DFT results

We ran r²SCAN on MgRh3Si7 (R-3c) and found that its nearest-neighbour Rh–Si distance is 2.42 angstrom and its nearest-neighbour Mg–Rh distance is 3.03 angstrom. We ran r²SCAN on ScCuAuZn (F-43m) and found that its interband part of Im ε(ω) at a photon energy of 0.5 eV is 56, its interband part of Im ε(ω) at a photon energy of 0.75 eV is 46, its interband part of Im ε(ω) at a photon energy of 1 eV is 42, its interband part of Im ε(ω) at a photon energy of 1.25 eV is 24, its interband part of Im ε(ω) at a photon energy of 1.5 eV is 14 and its interband part of Im ε(ω) at a photon energy of 2 eV is 5.9. When Cu3Fe4O24V6 (P1) is calculated with r2SCAN+U and HSE06 (remark: signs depend on the cell's orientation), the piezoelectric matrix element d11 (strain-charge form) is -0.7 pC/N, the piezoelectric matrix element d12 (strain-charge form) is 0.1 pC/N, the piezoelectric matrix element d13 (strain-charge form) is 0.5 pC/N, the piezoelectric matrix element d14 (strain-charge form) is 0.7 pC/N, the piezoelectric matrix element d15 (strain-charge form) is -0.6 pC/N and the piezoelectric matrix element d16 (strain-charge form) is -0.6 pC/N. We ran r²SCAN on the (110) surface of Nb19Ge5 (Pmmm) and found that its surface energy is 2.18 J/m². When Ta4Ru (I4/m) is calculated with r²SCAN, the real relative permittivity (n² − k²) at 633 nm is -2.9 and the imaginary dielectric function ε2(633 nm) is 25. We ran r2SCAN+rVV10 on CN2Pb (Pnma) and found that its average net Bader charge per Pb atom is 1.33 e, its average net Bader charge per C atom is 1.73 e and its average net Bader charge per N atom is -1.53 e. We ran r²SCAN on an interstitial P atom in C3Ta2Zr2 (C2/m) and found that its Eb of one added P atom is -0.16 eV, its change in cell volume induced by one extra phosphorus atom is 10.8 Å³ and its M_tot(host cell + one P atom) − M_tot(host cell) is 0.00 μB. We ran DFT-LDA on Ca3La2 (R-3m) and found that its D(E) averaged from about 0.2 eV below to about 0.2 eV above EF is 1.477 states/eV per atom. We ran r²SCAN on K2NiF4-type F4K2Zn and found that its u_rms of K along c at 298 K is 0.108 angstrom, its r.m.s. amplitude of thermal vibration of K transverse to the c-axis at T = 298 K is 0.132 angstrom, its u_rms of Zn along c at 298 K is 0.096 angstrom, its r.m.s. amplitude of thermal vibration of Zn transverse to the c-axis at T = 298 K is 0.083 angstrom, its u_rms of F along c at 298 K is 0.124 angstrom and its r.m.s. amplitude of thermal vibration of F transverse to the c-axis at T = 298 K is 0.133 angstrom. We ran r²SCAN on CGa2NZr4 (P-3m1) and found that its interband part of Im ε(ω) at a photon energy of 0.5 eV is 29, its interband part of Im ε(ω) at a photon energy of 0.75 eV is 29, its interband part of Im ε(ω) at a photon energy of 1 eV is 30, its interband part of Im ε(ω) at a photon energy of 1.25 eV is 25, its interband part of Im ε(ω) at a photon energy of 1.5 eV is 23 and its interband part of Im ε(ω) at a photon energy of 2 eV is 21. When the (111) facet of Ga2OSc6 (Fm-3m) (top layer O, then Sc3Ga and, on the other side, top layer Sc3Ga, then Sc3Ga) is calculated with r²SCAN, the surface energy averaged over both terminations is 1.24 J/m² and the isotropic part of the mean tensile surface stress is 0.4 N/m. When Al5AsSb4 (R3m) (at 3 GPa) is calculated with HSEsol, the volume per atom is 26.3 Å3/atom. We ran r2SCAN+rVV10 on C16H12N4O4Zn (C2/c) and found that its heat of formation is -0.23 eV/atom. We ran HSE on BaCu4La (P6/mmm) (cell parameters taken from BaLaZn4) and found that its calculated energy gap is 0.00 eV. We ran the RPA on formation and cohesion (on r2SCAN's orbitals) on CuGeInSe4 (I-4) and found that its cohesive energy E_coh from ACFDT-RPA is 3.19 eV/atom and its RPA-calculated E_form is -0.463 eV/atom. We ran r²SCAN on InLaPdRh (P-6m2) and found that its lanthanum 5d occupation number per atom is 2.0, its DOS-weighted average of E − EF over occupied La 5d states is -2.33 eV, its lanthanum 4f occupation number per atom is 0.2, its DOS-weighted average of E − EF over occupied La 4f states is -1.94 eV, its rhodium 4d occupation number per atom is 8.5 and its DOS-weighted average of E − EF over occupied Rh 4d states is -1.91 eV.